Computed values

| Crystal | Symmetry | System | Theory | (+1/−1) thermodynamic transition level above the valence band edge [eV] | (+1/−1) thermodynamic transition level below the conduction band edge [eV] | (−1/−3) thermodynamic transition level above the valence band edge [eV] | (−1/−3) thermodynamic transition level below the conduction band edge [eV] |
|---|---|---|---|---|---|---|---|
| Li1 N3 Si2 | Cmc21 | P substituting for Si | DD-RSH-CAM | 5.39 | 2.27 | 6.33 | 1.33 |